GaCo3Fe2 [No. 12] was studied in PBEsol+SOC, where its N(E) within ~0.4 eV of EF equals 0.898 states/eV per atom, its largest on-site spin moment equals 2.576 μ_B and its largest orbital moment magnitude on any atom equals 0.076 μ_B.
Within SevenNet-0 (machine-learned potential), TiSi2C3 [No. 44] is found to have a Voigt–Reuss–Hill shear modulus of 76.26 GPa, an E_VRH of 203.1 GPa, a VRH Poisson's ratio of 0.332, a vL (polycrystal) of 9.390 km/s, an isotropic aggregate VS of 4.713 km/s and a Debye temperature ΘD from the average sound velocity of 701.5 K.
Within r2SCAN, Sr2NiCu6Zn [C2/m] is found to have a free-carrier plasma energy without interband screening of 3.53 eV, a smallest eigenvalue of the unscreened plasma frequency tensor of 2.85 eV, a lowest volume plasmon energy Ep of 9.42 eV, a plasmonic figure of merit −ε′/ε″ at 633 nm of 0.40, a solar-weighted absorptance of an optically thick sample of 36 % and a VLT (10 nm film) of 29 %.
Within r²SCAN+rVV10, TlIO7Se [No. 4] is found to have an exfoliation energy (E_exf) of 8.5 meV Å⁻² and an exfoliation energy without dispersion correction of -6.1 meV Å⁻².
Within r2SCAN, BT4 (BaTi4O9) [No. 59] is found to have an elastic constant C11 of 296 GPa, an elastic constant C12 of 122 GPa, an elastic constant C13 of 108 GPa, an elastic constant C22 of 239 GPa, an elastic constant C23 of 86.1 GPa and an elastic constant C33 of 237 GPa.
Within r2SCAN, the NiVLaP2(100) surface [No. 119] (thickness t = 7.6 Å) is found to have a conduction band minimum below the vacuum level of 3.83 eV.
Within r2SCAN, dicopper oxide (Cu2O) [No. 136] is found to have a mass density of 6.999 g/cc, an average nearest-neighbor distance of 1.925 Å, a unit cell dimension a of 4.932 Å, a length of lattice vector c of 2.791 Å and a mean Cu-site bond distance (CN = 3) of 2.038 Å. When Cu2O (cubic, Pn-3m) is measured, the density is 6 g/cm³.
CoTlRbO3 [No. 2] was studied in HSE06, where its size of the largest magnetic moment inside any cobalt atomic sphere equals 2.46 μ_B.
A N-for-Sb substitution (N_Sb) in half-Heusler PdScSb was studied in r²SCAN with HSE06 band edges (remark: further charges may be stable), where its (−2/−1) defect level above the top of the valence band equals 0.22 eV and its (−2/−1) defect level below the bottom of the conduction band equals 0.25 eV.
Within r2SCAN, Mn4ZnSe2Te3 [No. 119] is found to have a magnetic moment of 2.00 μB/atom.
Within r2SCAN, AlAgCuY [No. 216] is found to have an Y 4d PDOS per atom integrated over occupied states of 2.5, an yttrium 4d band centre (filled states only, Fermi level at zero) of -2.34 eV, a Cu 3d PDOS per atom integrated over occupied states of 9.7, a copper 3d band centre (filled states only, Fermi level at zero) of -2.95 eV, an Ag 4d PDOS per atom integrated over occupied states of 9.7 and a silver 4d band centre (filled states only, Fermi level at zero) of -5.47 eV.
Within MACE-MPA-0 (machine-learned potential), Be3HgS2Se2 [No. 25] (under biaxial strain of +0.8% in the (001) plane) is found to have a strain energy of 0.750 meV per atom and a half-trace of the in-plane stress tensor (compression negative) of 0.799 GPa.
Within r²SCAN with HSE06 band edges, a Ta-site vacancy (V_Ta) in TaRhSr2O6 [No. 87] (remark: further charges may be stable) is found to have an emission FWHM at 300 K for electron capture in charge state -4 of 0.32 eV.
Sc3MgNi2 [P4/mmm] was studied in r2SCAN, where its V/N equals 18.4 Å3/atom.
Cs2SbO3F [I4mm] was studied in SevenNet-0 (machine-learned potential), where its Voigt–Reuss–Hill shear modulus equals 18.77 GPa, its E_VRH equals 44.55 GPa, its elastic modulus C11 equals 104.4 GPa, its elastic modulus C12 equals 24.16 GPa, its elastic modulus C13 equals 13.78 GPa and its elastic modulus C33 equals 11.50 GPa.
Sb2Po2Te [No. 166] was studied in r²SCAN+D4, where its V/N equals 34.2 Å3/atom.
Ga2Fe4Mn2C [No. 123] was studied in r2SCAN, where its principal component of the electric field gradient at the manganese site equals -8.45 ×10²¹ V/m², its asymmetry parameter of the electric field gradient at Mn equals 0.14, its Mn quadrupolar coupling constant CQ (absolute value) equals 67.4 MHz, its highest-frequency Mn NQR line equals 20.1 MHz, its principal component of the electric field gradient at the gallium site equals 0.68 ×10²¹ V/m² and its asymmetry parameter of the electric field gradient at Ga equals 0.00.
CuMoO4 [No. 65] was studied in HSE06, where its Debye temperature ΘD from the average sound velocity equals 472.7 K.
Within r2SCAN, a (100) film of VRh8 (about 8 Å thick ({110} on the underlying cubic axes), with Ni for the outermost Rh) (remark: doubtful) is found to have a work function φ of 4.43 eV.
Within PBEsol, Co10CuRu [Cm] is found to have a mean Ru-site bond distance (CN = 12) of 2.491 Å.
amorphous Sb41Te59 was studied in r²SCAN with HSE06's shift (remark: a learned potential made the glass), where its RI at 1550 nm equals 5.085.
Ba2DyBiO6 [Fm-3m] was studied in r2SCAN (remark: 4f levels left out), where its calculated direct gap Eg^dir equals 2.77 eV, its calculated band gap with SOC equals 2.79 eV and its calculated direct gap Eg,dir with spin-orbit coupling included equals 2.79 eV.
LiZr3O6 [Cm] was studied in N12 (remark: doubtful: it includes the strain energy of another functional's geometry), where its formation enthalpy equals -3.03 eV atom⁻¹.
GaTiMn2 [No. 225] was studied in r2SCAN, where its free-carrier plasma energy without interband screening equals 5.23 eV, its lowest volume plasmon energy Ep equals 7.22 eV, its plasmonic figure of merit −ε′/ε″ at 633 nm equals 0.16, its solar-weighted absorptance of an optically thick sample equals 43 %, its VLT (10 nm film) equals 30 % and its mean imaginary part of the interband dielectric function from 800 to 2500 nm equals 24.